First-principles data

Calculations on hexagonal Sc₅Te₃ (space group P6₃/mcm, no. 193) with r2SCAN+rVV10 yield a magnetic moment of 0.00 μB per formula unit.
Calculations on Sr2MoH2 (space group Fmmm) with r²SCAN (remark: another spin order may be lower) yield a total spin moment per formula unit of 4.45 μB.
With r2SCAN+U, we obtain for orthorhombic BeMg₂F₆ (space group Pnma, no. 62) a total spin moment of 0.00 μB/formula unit.
With r2SCAN+U, we obtain for monoclinic Fe₆O₇F (space group Cm, no. 8) a total magnetic moment of 9.00 μB/formula unit.
With r²SCAN, we obtain for cubic OsGe (space group P2₁3, no. 198) a net magnetic moment of 0.00 μB/formula unit.
With r2SCAN+rVV10, we obtain for hexagonal MoTeSe (space group P6₃mc, no. 186) a magnetic moment of 0.00 μB/formula unit.
Calculations on RuNi3Cu4 (space group P-4m2) with r²SCAN (remark: another spin order may be lower) yield a total spin moment of 3.83 μB/formula unit.
With r²SCAN, we obtain for orthorhombic Sc₅PS₄ (space group Immm, no. 71) a total magnetic moment of 0.00 μB/formula unit.
With r²SCAN, we obtain for monoclinic Ag₂USr₂S₅ (space group C2/m, no. 12) (remark: another spin order may be lower) a magnetic moment of 2.0 μB/formula unit.
With r2SCAN+U, we obtain for orthorhombic CuSiO₃ (space group Pnma, no. 62) (remark: the magnetic order is undecided) a magnetic moment of 0.5 μB/formula unit.
With vdW-DF3-opt2, we obtain for rhombohedral TlAsO₃ (space group R3̄, no. 148) a total magnetic moment per formula unit of 0.00 μB.
With vdW-DF-C09, we obtain for rhombohedral FeBi₂MnO₆ (space group R3̄, no. 148) (remark: another spin order may be lower) a total spin moment per formula unit of 7.02 μB.
With r2SCAN+rVV10, we obtain for Li12Ag12Cu10Se3I32 (space group P2) (remark: the magnetic order is undecided) a total spin moment per formula unit of 0.00 μB.
With GGA-PBE, we obtain for tetragonal MnCo₂Fe (space group P4/mmm, no. 123) a total spin moment of 2.71 μB per formula unit.
Calculations on orthorhombic SnCd₂Mg₁₂Te₁₆ (space group Imm2, no. 44) with r2SCAN+rVV10 yield a net moment of 0.00 μB/formula unit.
With r²SCAN, we obtain for cubic SnC₂O₆ (space group Pa3̄, no. 205) a total magnetic moment of 0.00 μB/formula unit.
With WC, we obtain for rhombohedral NiPd (space group R3̄m, no. 166) a net moment of 1.01 μB/formula unit.
With r²SCAN, we obtain for cubic Nb₄C₃H (space group Pm3̄m, no. 221) a total magnetic moment per formula unit of 0.00 μB.
Calculations on triclinic KTl₃Bi₂O₈B₂ (space group P1, no. 1) with r²SCAN yield a magnetic moment of 0.00 μB/formula unit.
Calculations on cubic Cu₃Li₃P₂Se₈ (space group I4̄3m, no. 217) with r2SCAN+rVV10 yield a magnetic moment of 0.00 μB/formula unit.
With r2SCAN+rVV10, we obtain for monoclinic NbSr₂Rb₃O₆ (space group C2/m, no. 12) a net moment of 0.00 μB/formula unit.
With r²SCAN, we obtain for trigonal V₂In₂Tl₂O₇ (space group P3̄m1, no. 164) a magnetic moment per formula unit of 0.00 μB.
With r2SCAN+U, we obtain for orthorhombic CrMgO₂ (space group Pmna, no. 53) a net moment m per formula unit of 0.00 μ_B.
Calculations on monoclinic Sb₂SiS₅ (space group C2, no. 5) with r2SCAN+rVV10 yield a magnetic moment per formula unit of 0.00 μB.
With r²SCAN, we obtain for UTaO5F (space group P-1) a total spin moment of 0.00 μB per formula unit.
Calculations on Mg2ZrSn(SO4)6 (space group R3) with r2SCANh yield a net magnetic moment of 0.00 μB per formula unit.
With OFR2, we obtain for rhombohedral DyKO₂ (space group R3̄m, no. 166) (remark: other calculations of this phase find no net moment) a magnetic moment of 5.0 μB/formula unit.
Calculations on orthorhombic Co₂IrW (space group Cmcm, no. 63) with GGA-PBEsol (remark: other calculations of this phase find no net moment) yield a total magnetization of 0.51 μB per formula unit.
With GGA-PBEsol, we obtain for orthorhombic Ni₂Ti₄P₃ (space group Amm2, no. 38) a total magnetic moment of 0.00 μB per formula unit.
Calculations on Fe7Al2 (space group P-3m1) with GGA-PBEsol yield a magnetic moment of 13.87 μB/formula unit.
Calculations on orthorhombic Ni₂SrP₄ (space group Fddd, no. 70) with r²SCAN yield a net magnetic moment of 0.00 μB/formula unit.
With r²SCAN, we obtain for rhombohedral Zn₃Cu₄Mn (space group R3̄m, no. 166) a magnetic moment per formula unit of 0.00 μB.